DFT results

Ba2O6SrTe (space group R-3), native oxygen interstitial / r2SCAN with HSE06 band edges / emission linewidth at room temperature for hole capture by the -2 charge state: 0.58 eV
S2SeSn3 (space group P-3m1), positive charge carriers (holes) / r2SCAN + spin-orbit coupling (remark: The undoped crystal's own electrons and holes change the coefficient by 10 μV/K or more up to 10¹⁹ per cm³ at 300 K, up to 10²⁰ at 600 K and up to 10²⁰ at 900 K, and the second set's often at heavier doping and lower temperature too. Those values, of which some even have their sign reversed, hang on the gap, and on giving electrons and holes the same relaxation time. r2SCAN usually makes a gap too narrow. HSE06 gives these bands a gap of 0.16 eV) / maximum power factor per unit relaxation time (PF/τ) for Seebeck magnitudes ≥ 100 μV/K at 600 K: 42 ×10¹⁰ W/(m K² s) / maximum power factor per unit relaxation time (PF/τ) for Seebeck magnitudes ≥ 100 μV/K at 900 K: 120 ×10¹⁰ W/(m K² s)
lanthanum beryllium silicide La2Be31Si2 (space group P-6) / DFT (r2SCAN) / formation energy per atom: 0.0 eV per atom
terbium iron gallium sulfide Tb3FeGaS7 (space group P63) / r2SCAN and HSE06 / maximum squared thickness-shear coupling factor: 4.3 % / maximum effective transverse piezoelectric coefficient e31,f: 0.52 C/m² / maximum piezoelectric energy-harvesting figure of merit (FOM): 1.9 GPa